Simulation summary

| Formula | Symmetry | Functional | Conventional cell volume (Z = 2) [Å³] |
|---|---|---|---|
| NiBeSi | P4/nmm, no. 129 | DFT (r2SCAN) | 70.80 |